Simulation summary

Crystal  Symmetry  Case  Theory  Remark  Result
orthorhombic La<sub>4</sub>SiBiN  Cmcm  -  r²SCAN+rVV10  -  main component V<sub>zz</sub> of the EFG tensor at Si -1.41 ×10²¹ V/m²; silicon electric field gradient (EFG) asymmetry parameter 0.80; main component V<sub>zz</sub> of the EFG tensor at Bi 10.9 ×10²¹ V/m²; bismuth electric field gradient (EFG) asymmetry parameter 0.16; absolute value of eQV_zz/h at the bismuth nucleus 111 MHz; highest Bi NQR frequency 18.4 MHz
orthorhombic Mg<sub>5</sub>ZrZn<sub>6</sub>  Cmmm  -  DFT (r2SCAN)  -  ε<sub>2</sub>^inter(0.5 eV) 115; ε<sub>2</sub>^inter(0.75 eV) 74; ε<sub>2</sub>^inter(1 eV) 48; ε<sub>2</sub>^inter(1.25 eV) 36; ε<sub>2</sub>^inter(1.5 eV) 37; ε<sub>2</sub>^inter(2 eV) 24
orthorhombic TaNbSb<sub>2</sub>O<sub>10</sub>  Amm2  -  r²SCAN+D3(BJ)  -  electron effective mass m* 1.12 m_0
zircon-type HfSiO<sub>4</sub>  -  oxygen–silicon divacancy  PBE0  v_O–v_Si can rearrange into a lower defect; v_Si(-4) may not be converged; v_Si can rearrange into a lower defect  binding energy (Vac<sub>O</sub><sup>+2</sup> + Vac<sub>Si</sub><sup>-4</sup> ⇌ (Vac<sub>O</sub>–Vac<sub>Si</sub>)<sup>-2</sup>, energy cost of separating the pair) 5.92 eV; binding energy (Vac<sub>O</sub><sup>+1</sup> + Vac<sub>Si</sub><sup>-4</sup> ⇌ (Vac<sub>O</sub>–Vac<sub>Si</sub>)<sup>-3</sup>, energy cost of separating the pair) 3.41 eV
tetragonal In<sub>2</sub>AlSe<sub>4</sub>  I-4  +0.75% biaxial strain in the (001) plane  DFT (r2SCAN)  -  density of states within about 0.2 eV of the Fermi energy 0.331 states/eV per atom; strain energy per atom 0.274 meV/atom; half-trace of the in-plane stress tensor (compression negative) 0.170 GPa
monoclinic CuGaAl<sub>2</sub>S<sub>5</sub>  C2  -  hybrid DFT (HSE06)  -  theoretical band gap E<sub>g</sub> 2.98 eV
Fm-3m VN(100) on I-42d CuPN2(101)  -  -  r²SCAN+rVV10 with HSE06 band edges  this method failed a lab check: a barrier's change between two metals on one substrate  n-type SBH 2.12 eV; p-type SBH 1.17 eV
Ruddlesden–Popper Ba<sub>3</sub>Zr<sub>2</sub>O<sub>7</sub>  -  -  DFT (r2SCAN)  -  constant-volume specific heat (Cv, 298 K) 0.360 J/(g K)
trigonal BaAlSiH  P3m1  -  DFT (r2SCAN)  -  max. longitudinal piezo coefficient e 0.29 C m⁻²; longitudinal d<sub>max</sub> 3.2 pC/N; maximum shear piezoelectric coefficient d 4.4 pC/N; magnitude of the hydrostatic piezoelectric coefficient d<sub>h</sub> 5.3 pC/N; maximum longitudinal piezoelectric voltage coefficient 20.3 mV m/N; maximum piezoelectric coupling k² for the thickness mode 0.7 %
FePd3Au  C2/c  (001) surface, 4.5 Å film  DFT (PBEsol)  -  net magnetization 0.84 Bohr magnetons per atom
tetragonal BaMgRh<sub>2</sub>N<sub>2</sub>  P4/mmm  -  DFT (r2SCAN)  -  formation energy from the elements -0.18 eV/atom
rhombohedral Ra<sub>3</sub>Y<sub>4</sub>O<sub>9</sub>  R32  -  DFT (r2SCAN)  -  E above hull 0.0 meV/atom; atomization energy per atom 6.30 eV/atom; crystal density 6.97 g cm⁻³; ΔE<sub>f</sub> with SOC -3.401 eV/atom
monoclinic Sr<sub>2</sub>PtSn<sub>2</sub>  C2/m  -  DFT (r2SCAN)  -  bulk resistivity times mean free path along the axis where the product is largest 51.2 ×10⁻¹⁶ Ω m²
tetragonal In<sub>2</sub>PdNi  P4/mmm  on the lattice of Mg2PdNi  DFT (PBEsol)  -  minimum optical phonon frequency ω<sub>min</sub> at the Γ point (imaginary modes negative) 94.78 cm-1
monoclinic Y<sub>2</sub>Co<sub>2</sub>Si<sub>2</sub>C  C2/m  -  DFT (r2SCAN)  -  elastic modulus c<sub>44</sub> 116 GPa; elastic modulus c<sub>55</sub> 69.6 GPa; elastic modulus c<sub>66</sub> 82.7 GPa; elastic modulus c<sub>15</sub> 7.3 GPa; elastic modulus c<sub>25</sub> 3.7 GPa; elastic modulus c<sub>35</sub> -24.8 GPa
TiW(111) [bcc (111)] on a RbHoS<sub>2</sub>(10-14) substrate  -  -  r²SCAN+rVV10  -  closest atomic contact across the interface 2.37 Å; interface dipole Δ 0.690 eV